DFT results

Fd-3m MgAl2O4(100) on I-4 ZnAl2Se4(100) was studied in r2SCAN+rVV10 with HSE06 band edges, where its valence offset (film less substrate) equals -2.72 eV and its conduction offset (film less substrate) equals 1.32 eV. Ca4Nd4Cu3Al2O16 (I4/mmm) was studied in r2SCAN linear response, where its magnon bandwidth by linear response equals 644 meV, its Curie-Weiss temperature by linear response equals -308 K, its magnon speed by linear response equals 192.0 km/s and its mean-field Néel temperature by linear response equals 481 K. Within r2SCAN, SnPd3Mg2 (Cmmm) is found to have a states at Fermi level with spin-orbit coupling of 0.34 per eV per atom. CuInSe2(110) on MgGeAs2(110) was studied in r2SCAN+rVV10, where its work of separation equals 1.33 J/m², its shortest distance across equals 2.35 Å and its interface dipole equals 0.133 eV. C6H9TlF3NO (P21/c) was studied in rVV10, where its energy of formation equals -0.59 eV/atom. Within r2SCAN+U, VNpRbBr6 (P-31c) is found to have a site moments (Np) of 3.78 μB and a site moments (V) of 2.61 μB. The (112) surface of Sc2Ni3Pt3 (Pmmm) (ending in Sc2Ni3Pt3 over Sc2Ni3Pt3) was studied in r2SCAN, where its outer atoms move out from slab middle (Pt) equals -0.04 Å, its outer atoms move out from slab middle (Sc) equals 0.10 Å and its outer atoms move out from slab middle (Ni) equals -0.11 Å. Within r2SCAN+rVV10, UCs4S4 (I-42m) is found to have a hole mass (in the ab plane) of 21 m_e. Within r2SCAN, with independent particles, CdScLa (P4/nmm) is found to have a film's extinction coefficient k at 193 nm of 1.90, a film's refractive index n at 193 nm of 1.40 and a thickness for an optical density of 3 at 193 nm of 58 nm. GaCoFeMn (Pmmm) was studied in r2SCAN, where its energy of formation equals -0.18 eV/atom. Pt2La7Ge2 (Imm2) was studied in r2SCAN, where its states at the Fermi level per eV per atom of its element (La 5d) equals 0.91, its states at the Fermi level per eV per atom of its element (La 4f) equals 0.085, its states at the Fermi level per eV per atom of its element (Pt 5d) equals 0.15, its states at the Fermi level per eV per atom of its element (Ge 4s) equals 0.013 and its states at the Fermi level per eV per atom of its element (Ge 4p) equals 0.19. Within r2SCAN, Rh3Ti2Mg2 (R-3m) is found to have a shear modulus of 49.1 GPa, a Young's modulus of 129 GPa, a Poisson ratio of 0.31, a density of 6.47 g/cm³, a hydrostatic bulk modulus of 112 GPa and a universal anisotropy index of 0.54. Within r2SCAN, MgAg2GeS4 (I-4) is found to have a gap slope with pressure of 39.7 meV/GPa, a calculated gap slope with log volume of -2.41 eV, a calculated least direct gap slope with log volume of -2.41 eV and a hydrostatic bulk modulus of 60.7 GPa. RhTcLaSi2 (I-4m2) was studied in r2SCAN, where its mean interband ε2 from 800 to 2500 nm equals 22. Pb3Ca (Pm-3m) was studied in r2SCAN + SOC (remark: The undoped crystal's own electrons and holes change the coefficient by 10 μV/K or more up to 10²⁰ per cm³ at 300 K, up to 10²¹ at 600 K and up to 10²¹ at 900 K, and the second set's often at heavier doping and lower temperature too. Those values, of which some even have their sign reversed, hang on the overlap, and on giving electrons and holes the same relaxation time. r2SCAN can close a real gap. HSE06 gives these bands no gap), where its undoped Seebeck coefficient with scattering by density of states (300 K) equals 8 μV/K, its undoped Seebeck coefficient with scattering by density of states (600 K) equals 12 μV/K and its undoped Seebeck coefficient with scattering by density of states (900 K) equals 11 μV/K. the junction between Al0.4375Ga0.5625N and Al0.9375Ga0.0625N, (0001) orientation, at the in-plane lattice constant of AlN was studied in HSE06 + SOC (remark: this method failed a lab check: barrier for holes), where its hole barrier from the first layer into the second equals 0.451 eV. MnCuPo2 (P4/nmm) was studied in r2SCAN, where its largest atomic moment equals 4.13 μB, its magnetisation equals 0.00 T, its size of the spin polarisation at Fermi level equals 0.00 % and its lead of parallel spins over the best other order equals -377 meV per magnetic atom. BaCu2O2(100) grown on Ag2SO4(001) was studied in r2SCAN+rVV10 with HSE06 band edges, where its valence offset (film less substrate) equals 0.749 eV and its conduction offset (film less substrate) equals 0.171 eV. Ga2PtY8 (C2/m) was studied in r2SCAN, where its bulk modulus equals 57 GPa. SnCd14Te16 (I-42m) was studied in r2SCAN+rVV10, where its energy of formation equals -0.45 eV/atom. Pd(100) on Li3TaO4(001) was studied in r2SCAN+rVV10 (remark: this method failed a lab check: work of separation), where its work of separation equals 1.15 J/m². Sn on Bi's site in Bi7Nb3O18 (P1) (site 1a at 0.91 0.71 0.41, in the growth that favours it most) was studied in r2SCAN with HSE06 band edges, where its formation energy with Fermi level in mid gap equals 1.60 eV. WCoNi2 (Cmcm) was studied in r2SCAN + SOC, where its orbital moments (spins along a, W) equals -0.011 μB, its orbital moments (spins along a, Co) equals 0.037 μB, its orbital moments (spins along a, Ni) equals 0.006 μB, its orbital moments (spins along b, W) equals -0.005 μB, its orbital moments (spins along b, Co) equals 0.075 μB and its orbital moments (spins along b, Ni) equals 0.010 μB. Within r2SCAN+rVV10, Ca11GaSb9 (Iba2) is found to have an electron density of states mass of 5.3 m_e, an effective density of conduction states at 300 K of 3.1e+20 per cm³, a distance to the next conduction band of 0.00 eV, a hole mass of 0.49 m_e, a hole density of states mass of 1.5 m_e and an effective density of valence states at 300 K of 4.7e+19 per cm³. Within HSE06, OsBaK2O4 (I-4m2) is found to have a calculated least direct gap of 1.67 eV. Bi2Sn2RbCs (P3m1) was studied in r2SCAN+rVV10, where its mean Bader basin volume (Cs) equals 41.9 Å³, its mean Bader basin volume (Rb) equals 31.8 Å³, its mean Bader basin volume (Sn) equals 41.4 Å³ and its mean Bader basin volume (Bi) equals 46.0 Å³. TmYAg2Te4 (Cmm2) was studied in HSE06 (remark: 4f levels left out), where its calculated least direct gap equals 1.44 eV, its calculated band gap with spin-orbit coupling equals 1.37 eV and its calculated least direct gap with spin-orbit coupling equals 1.39 eV. Within r2SCAN+rVV10 shifted to the HSE06 gap, C16H8F4I2N2O2 (P-1) is found to have a refractive index at long wavelengths of 1.96, an electronic permittivity of 3.85, a refractive index at 589 nm of 2.17, a birefringence at long wavelengths of 0.846, a birefringence at 589 nm of 1.255 and an onset of direct absorption at 1 per μm of 2.53 eV. Within r2SCAN+rVV10, Cr on the vanadium site in VHfF6 (Fm-3m) (substituted fraction x = 1/4) is found to have a substitution energy of 1.56 eV. Within PET-OMat-S (machine-learned potential), KHfTe2 (R3m) is found to have a shear modulus (Hill average) of 18.11 GPa, a Young's modulus (Hill average) of 45.89 GPa, an elastic constant C11 of 54.82 GPa, an elastic constant C12 of 17.53 GPa, an elastic constant C13 of 23.31 GPa and an elastic constant C33 of 58.08 GPa. Li2CdSnS4 (Pmn21) was studied in r2SCAN (remark: signs depend on the cell's orientation), where its electrons' part of the Pockels coefficient (r33) equals 2.15 pm/V, its electrons' part of the Pockels coefficient (r23) equals -1.18 pm/V, its electrons' part of the Pockels coefficient (r51) equals -0.75 pm/V, its electrons' part of the Pockels coefficient (r42) equals -1.10 pm/V and its electrons' part of the Pockels coefficient (r13) equals -0.73 pm/V. Within MS0, a neutral N vacancy (next to 1 Al and 3 Ga) in AlGa2N2P (P63mc) (36 atoms/cell) is found to have a density of states within about 0.4 eV of the Fermi level of 0.113 states/eV per atom.